Crystal	Space group	Method	Remark	Result
monoclinic Al(NO3)2F	C2/c	r²SCAN+rVV10	-	cell volume V (40 atoms) 496.0 Å³
GaSb-I	-	DFT (r2SCAN)	-	cell volume V 230.8 Å³; number of formula units Z 4; volume per atom 28.85 Å³
cubic ZnSc2S4	Fd-3m	optB86b-vdW	-	cell volume V (Z = 8) 1146 Å³
tetragonal Fe6PtNi	P4/mmm	SevenNet-0 (machine-learned potential)	doubtful: it relaxed to a cell whose proportions differ from the given one's by over 8%	cell volume V (8 atoms) 98.28 Å³